Q: What does r²SCAN give for Ni$_2$In$_3$ in P-3m1?
A: The electron phonon coupling lambda is 0.16, the three lowest branches share of lambda is 24 %, the superconducting temperature is 0.00 K, the superconducting temperature anisotropic is 0.00 K, the Sommerfeld coefficient with phonon enhancement is 4.3 mJ/(K² mol of formula units) and the states of both spins at Fermi level is 0.31 per eV per atom.

Task: estimate the r²SCAN result for Au$_5$Al$_2$ in C2/c.
Answer: interband ε2 (0.5 eV) 107, interband ε2 (0.75 eV) 76, interband ε2 (1 eV) 51, interband ε2 (1.25 eV) 38, interband ε2 (1.5 eV) 25 and interband ε2 (2 eV) 15

Task: estimate the r2SCAN+U result for CsBa2Mn2F11 in I4/mmm.
Answer: mean spins with what they induce (Mn) 4 μB

Q: What does HSE give for BaSO$_4$ (001) in Pnma (3.6 Å thick)?
A: The surface energy is 0.4 J/m2.

Task: estimate the Boltzmann equation in r2SCAN+rVV10 result for TaOBr$_2$ in Pmmn (temperature: 300).
Answer: mean lattice thermal conductivity at 300 K by the Boltzmann equation in r2SCAN 8.20 W/(m K), lattice thermal conductivity in its worst direction at 300 K by the Boltzmann equation in r2SCAN 0.63 W/(m K), mean width of the phonons, as a share of their frequency, in r2SCAN with dispersion forces at 300 K 1.7 % and share of the lattice thermal conductivity that is tunnelling between modes at 300 K by the Boltzmann equation in r2SCAN 3.00 %

Task: estimate the r²SCAN result for KAgZnS$_2$ in P2/c (fixed KAgCdS$_2$ cell).
Answer: lowest optical phonon at the zone centre (negative if imaginary) 23.49 cm⁻¹, mean electronic relative permittivity 4.258 and long-wavelength refractive index (mean over directions) 2.063

Task: estimate the r²SCAN result for CuMgF$_5$ in C2/c.
Answer: elastic constant (C44) 12.9 GPa, elastic constant (C55) 71.6 GPa, elastic constant (C66) 19.9 GPa, elastic constant (C15) 55.2 GPa, elastic constant (C25) -17.5 GPa and elastic constant (C35) -14.8 GPa

Q: What does r²SCAN give for CdBe2S2Se in Imm2 (-1.6% uniaxial strain along [100])?
A: The energy relative to the unstrained cell is 1.677 meV/atom and the uniaxial stress, positive in tension is -1.862 GPa.

Task: estimate the r2SCAN+rVV10 result for BaSn$_2$As$_2$ in R-3m.
Answer: field gradient Vzz (Ba) -2.82 ×10²¹ V/m², field gradient's asymmetry (Ba) 0.00, quadrupole coupling size (Ba) 16.1 MHz, highest NQR line (Ba) 8.06 MHz, field gradient Vzz (Sn) -6.97 ×10²¹ V/m² and field gradient's asymmetry (Sn) 0.00

Task: estimate the r²SCAN result for Cs$_2$LiFeH$_6$ in P-3m1.
Answer: electron density of states mass 7.4 m_e, effective density of conduction states at 300 K 5e+20 per cm³, distance to the next conduction band of its spin 0.58 eV, hole density of states mass 25 m_e, effective density of valence states at 300 K 3.1e+21 per cm³ and distance to the next valence band of its spin 0.16 eV

Task: estimate the r2SCAN+rVV10 with HSE06 band edges result for Th3P4-type Th₃Sb₄(110) grown on cubic rubidium hexachloroplatinate (110).
Answer: valence offset (film less substrate) 2.18 eV and conduction offset (film less substrate) -0.698 eV

Task: estimate the r²SCAN result for Dy$_2$Co$_2$Al in Immm.
Answer: mean Bader charge (Dy) 1.33 e, mean Bader charge (Co) -1.48 e and mean Bader charge (Al) 0.30 e

Task: estimate the r2SCAN+rVV10 result for C$_6$H$_4$BrNO$_3$ in P2$_1$/c.
Answer: mean Bader charge (C) 0.21 e, mean Bader charge (H) 0.15 e, mean Bader charge (O) -0.74 e, mean Bader charge (N) 0.25 e and mean Bader charge (Br) 0.08 e

Q: What does r²SCAN give for Ag$_7$Ga$_2$ in P-31m?
A: The bulk modulus is 98 GPa.

Task: estimate the r²SCAN result for Ca4PdZn3 in Pmm2.
Answer: nearest neighbours (Pd–Zn) 2.58 Å, nearest neighbours (Zn–Zn) 2.59 Å, nearest neighbours (Ca–Pd) 3.04 Å and nearest neighbours (Ca–Zn) 3.07 Å

Q: What does r²SCAN give for SrPt3P in P4/nmm?
A: The states at the Fermi level is 0.44 per eV per atom.

Q: What does r²SCAN give for Co$_2$Pd$_3$ in R-3m?
A: The states at the Fermi level is 0.97 per eV per atom.

Task: estimate the HSE result for CuSF in P-1.
Answer: calculated least direct gap 0.83 eV

Q: What does GGA-PBEsol give for ordered BaGaTa$_{0.5}$Nb$_{0.5}$O$_5$ in P-1?
A: The static dielectric constant is 29.

Task: estimate the r2SCAN+rVV10 result for K$_2$BaSnSb$_2$ in Pmc2$_1$.
Answer: electrons per atom (filled shells, K 3p) 6.0, band centre from the valence band top (filled shells, K 3p) -15.41 eV, electrons per atom (filled shells, Ba 5p) 6.0, band centre from the valence band top (filled shells, Ba 5p) -13.70 eV, electrons per atom (filled shells, Sn 5s) 1.7 and band centre from the valence band top (filled shells, Sn 5s) -7.07 eV

Task: estimate the r²SCAN result for FePt$_3$ in P6$_3$/mmc.
Answer: mean interband ε2 from 800 to 2500 nm 38

Task: estimate the r2SCAN+rVV10 result for Ag2TeSe2 in C2/m.
Answer: field gradient Vzz (Ag) -6.40 ×10²¹ V/m², field gradient's asymmetry (Ag) 0.47, field gradient Vzz (Te) -109 ×10²¹ V/m², field gradient's asymmetry (Te) 0.04, field gradient Vzz (Se) -17.6 ×10²¹ V/m² and field gradient's asymmetry (Se) 0.39

Q: What does r²SCAN give for ZrCuGe in Pnma?
A: The states at the Fermi level per eV per atom of its element (Zr 4d) is 0.86, the states at the Fermi level per eV per atom of its element (Cu 3d) is 0.10, the states at the Fermi level per eV per atom of its element (Ge 4s) is 0.008 and the states at the Fermi level per eV per atom of its element (Ge 4p) is 0.11.

Q: What does r²SCAN give for YCo$_2$B$_2$C in I4/mmm?
A: The field gradient Vzz (B) is -1.08 ×10²¹ V/m², the field gradient's asymmetry (B) is 0.00, the quadrupole coupling size (B) is 1.06 MHz, the highest NQR line (B) is 0.530 MHz, the field gradient Vzz (C) is -1.43 ×10²¹ V/m² and the field gradient's asymmetry (C) is 0.00.

Q: What does r²SCAN give for YSc$_2$InO in P4/mmm?
A: The field gradient Vzz (Y) is -2.00 ×10²¹ V/m², the field gradient's asymmetry (Y) is 0.00, the field gradient Vzz (Sc) is -2.47 ×10²¹ V/m², the field gradient's asymmetry (Sc) is 0.12, the quadrupole coupling size (Sc) is 13.1 MHz and the highest NQR line (Sc) is 2.81 MHz.

Task: estimate the r²SCAN result for the (101) surface of CoTa2O7 in I-4m2.
Answer: surface energy 0.9 J/m2

Task: estimate the r²SCAN result for AgCuIn$_2$S$_4$ in I-42m (300 K).
Answer: frequency below which heat is carried (50%) 31 cm-1 and frequency below which heat is carried (90%) 91 cm-1

Q: What does r²SCAN give for rock-salt HfN in Fm-3m?
A: The lattice constant a is 4.511 Å, the density is 13.93 g/cm³ and the mean distance to the nearest neighbour is 2.256 Å.
When it is measured, a = 4.518 Å (fcc) and the density is 13.8 g/cm³.

Task: estimate the r2SCAN+rVV10 result for SrMo$_6$Te$_8$ in R-3.
Answer: interband ε2 (3 eV) 16 and interband ε2 (5 eV) 10

Q: What does r²SCAN give for LaY$_2$MgN in P4/mmm?
A: The mean Bader charge (La) is 0.86 e, the mean Bader charge (Y) is 1.17 e, the mean Bader charge (Mg) is -1.17 e and the mean Bader charge (N) is -2.03 e.

Task: estimate the r²SCAN result for AuGeS in Pmn2$_1$ (600 K).
Answer: median free path (heat carriers) 8.6 nm, median speed (heat carriers) 1.6 km/s and median lifetime (heat carriers) 4.9 ps

Q: What does r²SCAN give for Ca$_2$Pd$_2$Sn in C2/c?
A: The phonon-limited resistivity at 300 K along the best direction is 23.91 μΩ cm.